Ga3NP2 in P3m1 was studied in PET-OMat-S (machine-learned potential), where its volume of the conventional unit cell equals 106.5 Å³ and its number of formula units Z equals 1.
ZrCuGeSi in P4/nmm was studied in GGA-PBEsol, where its volume of the conventional unit cell (Z = 2) equals 125.0 Å³ and its volume per atom equals 15.63 Å³.
Within r2SCAN+rVV10, Sr₂CaBr₆ in P2₁/c is found to have a volume of the conventional unit cell (Z = 4) of 1149 Å³.
Within GGA-PBE, CuAlW2O8 in C2/c is found to have a volume of the conventional unit cell of 514.8 Å³, a number of formula units Z of 4 and a volume per atom of 10.72 Å³.
LiSbF6 in R-3 was studied in GGA-PBEsol, where its volume of the conventional unit cell (hexagonal axes) equals 316.9 Å³, its number of atoms in the cell equals 24 and its volume per atom equals 13.20 Å³.
Within MACE-MPA-0 (machine-learned potential), Au₂ZnO₄ in I4₁/a is found to have a volume of the conventional unit cell (Z = 4) of 353.4 Å³ and a volume per atom of 12.62 Å³.
Within r2SCAN+D3(BJ), C₁₃H₉BrN₂O₂S in P2₁/c is found to have a volume of the conventional unit cell of 1209 Å³ and a number of atoms in the cell of 112.
Cu in Fm-3m was studied in GGA-PBE, where its volume of the conventional unit cell equals 47.91 Å³ and its number of atoms in the cell equals 4.
Cu₂₈Be₃Ge₅ in P31m was studied in LDA, where its volume of the conventional unit cell equals 402.1 Å³ and its number of formula units Z equals 1.
Within PBEsol+D3, delafossite AgAlO2 in R-3m is found to have a volume of the conventional unit cell (hexagonal axes, Z = 3) of 130.5 Å³ and a volume per atom of 10.88 Å³.
Within r²SCAN, Ba2LaTaO6 in Fm-3m is found to have a volume of the conventional unit cell of 657.6 Å³, a number of formula units Z of 4 and a volume per atom of 16.44 Å³.
Within PET-OMat-S (machine-learned potential), SrCaPd₂CuGe₃ in P1 is found to have a volume of the conventional unit cell of 330.4 Å³ and a number of formula units Z of 2.
Ba₂Hf₂P₃Cl₃ in P-6m2 was studied in GGA-PBEsol, where its volume of the conventional unit cell equals 238.0 Å³ and its number of atoms in the cell equals 10.
Within r²SCAN, MoWC in Pmn2₁ is found to have a volume of the conventional unit cell of 74.47 Å³, a number of atoms in the cell of 6 and a volume per atom of 12.41 Å³.
D019 MoCo₃ in P6₃/mmc was studied in GGA-PBEsol, where its volume of the conventional unit cell equals 88.47 Å³ and its number of atoms in the cell equals 8.
Within SevenNet-l3i5+D3(BJ) (machine-learned potential), BaPtAs2O8 in C2/m is found to have a volume of the conventional unit cell of 352.9 Å³ and a number of atoms in the cell of 24.
Within GGA-PBEsol, Cs2CaF4 in I4/mmm is found to have a volume of the conventional unit cell of 293.8 Å³ and a number of atoms in the cell of 14.
Within r²SCAN, AcH(CN₂) in P2₁/m is found to have a volume of the conventional unit cell of 144.6 Å³ and a number of atoms in the cell of 10.
Within GGA-PBE, Cs2AgInCl6 double perovskite in Fm-3m is found to have a volume of the conventional unit cell of 1209 Å³, a number of atoms in the cell of 40 and a volume per atom of 30.23 Å³.
Within LDA, NS₂ in Im-3 is found to have a volume of the conventional unit cell (Z = 12) of 645.8 Å³.
Within r²SCAN, MgFeAs in P4/nmm is found to have a volume of the conventional unit cell of 97.20 Å³, a number of atoms in the cell of 6 and a volume per atom of 16.20 Å³.
Within r²SCAN, K₃Sc₂US₆ in C2/m is found to have a volume of the conventional unit cell of 589.7 Å³ and a number of formula units Z of 2.
C₁₅H₁₄BrMnN₂O₃S in P-1 was studied in r2SCAN+rVV10, where its volume of the conventional unit cell (74 atoms) equals 781.4 Å³ and its volume per atom equals 10.56 Å³.
La₂IrSi in Amm2 was studied in r²SCAN, where its volume of the conventional unit cell (8 atoms) equals 202.3 Å³ and its volume per atom equals 25.29 Å³.
SrAgZnGa in Cm was studied in PET-MAD-S 1.6 (machine-learned potential), where its volume of the conventional unit cell (8 atoms) equals 188.9 Å³ and its volume per atom equals 23.61 Å³.
Within MACE-MPA-0 (machine-learned potential), Hg3Mg3S5Te in P3m1 is found to have a volume of the conventional unit cell of 318.3 Å³, a number of formula units Z of 1 and a volume per atom of 26.52 Å³.
TlBiS₂ in R-3m was studied in GGA-PBE, where its volume of the conventional unit cell (hexagonal axes) equals 332.7 Å³ and its number of atoms in the cell equals 12.
Au4Ag4Sn in I4/mmm was studied in PET-OMat-S (machine-learned potential), where its volume of the conventional unit cell (Z = 2) equals 333.7 Å³ and its volume per atom equals 18.54 Å³.
Sr₂BiSbO₆ in Pn-3 was studied in r²SCAN, where its volume of the conventional unit cell (40 atoms) equals 595.6 Å³ and its volume per atom equals 14.89 Å³.
Within CHGNet 0.3.0 (machine-learned potential), MnAgF₆ in R-3 is found to have a volume of the conventional unit cell (hexagonal axes, 24 atoms) of 329.7 Å³.
Ru₂RhNiAl₄ in P4mm was studied in r²SCAN, where its volume of the conventional unit cell equals 103.3 Å³ and its number of formula units Z equals 1.
LiAu₄ in I4/m was studied in r²SCAN, where its volume of the conventional unit cell (Z = 2) equals 167.5 Å³.